Simulation summary

r2SCAN+U gives SmFeGe2O7 (space group P21/c) a hole effective mass along [010] of 13 m_0, a hole effective mass at 6 degrees from the crystallographic c direction of 19 m_0 and a hole effective mass at 6° from the a* axis of 35 m_0.
r2SCAN+rVV10 gives C13H17NO4 (space group P-1) a m_h* at 7° from [110] of 2.9 m_0 and a m_h* at 9° from [1−10] of 12 m_0.
r2SCAN gives K2PbO3 (potassium metaplumbate) (space group P6_3/mcm) a basal-plane hole effective mass of 7.3 m_0.
r2SCAN gives EuNd3O4Cl4 (space group Pmm2) a hole effective mass along the a axis of 4.5 m_0, a hole effective mass along [010] of 10 m_0 and a hole effective mass along c of 18 m_0.
r2SCAN predicts that TiYSbO6 (space group P312) has a basal-plane hole effective mass of 9.8 m_0 and a hole effective mass along c of 2.3 m_0.
r2SCAN gives SnMgP2O7 (space group P2_1/c) an effective mass of holes in the [101] direction of 2.6 m_0, a hole effective mass along [010] of 9.3 m_0 and a m_h* at 16° from [10−1] of 14 m_0.
r2SCAN+rVV10 predicts that PuLaO2Br2 (space group P4mm) has a hole effective mass along c of 7.6 m_0.
r2SCAN+rVV10 gives C8H12N2NiO4S (space group Pmc2_1) a hole effective mass along the a axis of 1.7 m_0 and a hole effective mass along c of 28 m_0.
r2SCAN+rVV10 predicts that Li6I5Br (space group C2/m) has a hole effective mass at 18° from the a* axis of 0.69 m_0, a hole effective mass along [010] of 1.7 m_0 and a hole effective mass at 18 degrees from the crystallographic c direction of 1.8 m_0.
r2SCAN predicts that SrGeO3 (space group R-3) has a basal-plane hole effective mass of 2.4 m_0 and a hole effective mass along c of 6.9 m_0.
r2SCAN+U+rVV10 gives VTl2Br2Cl4 (space group C2/m) a hole effective mass at 16° from the a* axis of 0.52 m_0, a hole effective mass at 16 degrees from the crystallographic c direction of 1.4 m_0 and a hole effective mass along [010] of 2.9 m_0.
r2SCAN gives Pt2KRbO4 (space group Amm2) a hole effective mass along the a axis of 0.44 m_0.
r2SCAN+rVV10 predicts that Sc2CeNa2Se6 (space group C2/m) has a hole effective mass along the a axis of 0.66 m_0, a hole effective mass along [010] of 1.0 m_0 and a hole effective mass perpendicular to the ab plane of 6.9 m_0.
r2SCAN+rVV10 predicts that Cs7SbH2Br2 (space group Imm2) has a hole effective mass along c of 0.95 m_0 and a hole effective mass along the a axis of 1.1 m_0.
r2SCAN+U gives AlVF5 (space group Immm) a hole effective mass along the a axis of 7.2 m_0.
r2SCAN+rVV10 predicts that SnZn2Rb2Te4 (space group C2/m) has a hole effective mass along [010] of 0.31 m_0, a hole effective mass along c of 0.82 m_0 and a m_h* (⊥ bc plane) of 14 m_0.
r2SCAN+rVV10 gives PaNaK2Se4 (space group P2/m) a hole mass 6° off the ab-plane normal of 1.8 m_0, a hole effective mass along [010] of 2.1 m_0 and a hole effective mass m_h* at 6° from [100] of 4.9 m_0.
r2SCAN gives KAgCO3 (silver potassium carbonate) (space group Ibca) a hole effective mass along [010] of 2.7 m_0, a hole effective mass along c of 7.2 m_0 and a hole effective mass along the a axis of 8.6 m_0.
r2SCAN+U+rVV10 gives CoSbO2I (space group P2_1/m) a hole effective mass along [010] of 0.53 m_0, a hole effective mass at 16 degrees from the crystallographic c direction of 2.1 m_0 and a hole effective mass at 16° from the a* axis of 4.4 m_0.
r2SCAN+rVV10 gives C12H10Br4Hg2N4 (space group P-1) a m_h* at 4° from [1−10] of 2.0 m_0, a m_h* at 26° from [11−1] of 5.3 m_0 and a m_h* at 27° from [111] of 16 m_0.
r2SCAN+rVV10 gives C12H22N2O3S (space group Pc) a hole effective mass at 8° from the a* axis of 8.7 m_0.
r2SCAN predicts that CrPbTeO6 (space group C2) has a m_h* at 21° from [101] of 2.0 m_0, a hole effective mass along [010] of 6.8 m_0 and a hole effective mass m_h* at 22° from [100] of 9.4 m_0.
r2SCAN gives Ba2As2O5 (space group P2_1/c) a hole effective mass along [010] of 2.9 m_0, a hole mass 3° off the ab-plane normal of 4.2 m_0 and a hole effective mass m_h* at 3° from [100] of 33 m_0.
r2SCAN gives ScCuSrSe3 (space group Cmcm) a hole effective mass along the a axis of 0.31 m_0, a hole effective mass along c of 0.98 m_0 and a hole effective mass along [010] of 1.8 m_0.